At the DFT (r2SCAN) level, BaNi2B2C (#139) shows a unit cell volume of 151.4 Å³ and a number of formula units Z of 2.
According to DFT (PBEsol), Li2ThGeSeS3 (Pm) has a cell volume (Z = 1) of 167.2 Å³.
According to DFT (PBE), Sr2GeO4 (Fddd) has a unit cell volume of 924.6 Å³ and a number of atoms in the cell of 56.
At the DFT (PBEsol) level, Tl2PtBr5Cl (I4mm) shows a volume of the unit cell (18 atoms) of 511.5 Å³ and a volume per atom of 28.42 Å³.
According to CHGNet 0.3.0 (machine-learned potential), V3S4 (#176) has a volume of the conventional unit cell of 232.7 Å³ and a number of formula units Z of 2.
According to r2SCAN+rVV10, CsNa2BP2 (#139) has a conventional cell volume of 320.8 Å³, a number of atoms in the cell of 12 and a volume per atom of 26.73 Å³.
According to DFT (PBE), Ta3V7P6 (P-62m) has a unit cell volume (Z = 1) of 213.8 Å³ and a volume per atom of 13.36 Å³.
At the DFT (PBEsol) level, TiCoGe (#62) shows a unit cell volume (12 atoms) of 160.2 Å³.
According to DFT (r2SCAN), Sc2NbNi9 (#194) has a cell volume of 293.5 Å³ and a number of formula units Z of 2.
According to DFT (PBEsol), InGa3As2P2 (#25) has a cell volume V (8 atoms) of 181.0 Å³.
According to DFT (r2SCAN), TlCr4VS8 (Cm) has a unit-cell volume of 520.2 Å³ and a number of formula units Z of 2.
At the DFT (r2SCAN) level, CaMg4Pb2Ge (#38) shows a cell volume V (16 atoms) of 434.9 Å³.
According to DFT (PBEsol), K2Li4PSb (Pmm2) has a unit-cell volume of 192.4 Å³ and a number of atoms in the cell of 8.
At the r2SCAN+rVV10 level, BaSrMnO3(OH) (#4) shows a volume of the unit cell (16 atoms) of 209.6 Å³ and a volume per atom of 13.10 Å³.
At the DFT (r2SCAN) level, HfAu5 (#189) shows a unit cell volume (Z = 1) of 107.2 Å³ and a volume per atom of 17.87 Å³.
At the DFT (r2SCAN) level, Lu5Pd2Bi (I4/mcm) shows a unit-cell volume of 777.6 Å³ and a number of atoms in the cell of 32.
At the DFT (r2SCAN) level, Ca3Pt2Au (#65) shows a volume of the unit cell (Z = 2) of 261.8 Å³ and a volume per atom of 21.82 Å³.
At the DFT (PBE) level, LaSnBi (#63) shows a cell volume V of 379.4 Å³, a number of atoms in the cell of 12 and a volume per atom of 31.62 Å³.
At the DFT (r2SCAN) level, Sr2Bi2Te5 (#164) shows a volume of the unit cell of 333.4 Å³ and a number of formula units Z of 1.
According to r2SCAN+rVV10, Cs6PI3 (#167) has a conventional cell volume (hexagonal axes) of 3163 Å³, a number of formula units Z of 6 and a volume per atom of 52.72 Å³.
At the DFT (r2SCAN) level, Mn4CuGe3O (#182) shows a volume of the conventional unit cell (18 atoms) of 248.6 Å³.
According to DFT (r2SCAN), Y2O3 (#132) has a unit-cell volume of 159.5 Å³ and a number of atoms in the cell of 10.
At the DFT (r2SCAN) level, AgF (F-43m) shows a volume of the unit cell (Z = 4) of 153.0 Å³.
At the HSE06+D3 level, Tl2CuNiFeS4 (P4222) shows a unit cell volume of 396.7 Å³ and a number of formula units Z of 2.
At the r2SCAN+rVV10 level, Ba4PdAs (#10) shows a unit-cell volume (6 atoms) of 293.5 Å³.
At the DFT (r2SCAN) level, Ce2CdSnO6 (#146) shows a unit-cell volume (hexagonal axes, 30 atoms) of 450.3 Å³.
At the PET-MAD-S 1.6 (machine-learned potential) level, Al2NP (P3m1) shows a volume of the conventional unit cell of 59.58 Å³ and a number of atoms in the cell of 4.
At the DFT (r2SCAN) level, FePSe (P21/c) shows a unit cell volume of 173.1 Å³ and a number of formula units Z of 4.
At the r2SCAN+U level, Cr2ThO4 (#88) shows a cell volume V (Z = 4) of 348.9 Å³ and a volume per atom of 12.46 Å³.
At the DFT (PBEsol) level, Ga3NAs2 (P3m1) shows a unit cell volume of 112.6 Å³, a number of atoms in the cell of 6 and a volume per atom of 18.76 Å³.
At the PET-OMat-S (machine-learned potential) level, AgInSn2 (P4/mmm) shows a unit cell volume of 99.65 Å³ and a number of atoms in the cell of 4.
According to PET-OMat-S (machine-learned potential), LaIn2Ga4 (#35) has a unit cell volume (Z = 4) of 652.0 Å³ and a volume per atom of 23.29 Å³.